Calculated properties

Within DFT (PBEsol), Zn2NCl [Pna2_1] is found to have a unit cell volume (Z = 4) of 260.0 Å³.

Within HSE06 hybrid DFT, Cu2SiTe3 [Imm2] is found to have a cell volume of 315.7 Å³ and a number of formula units Z of 2.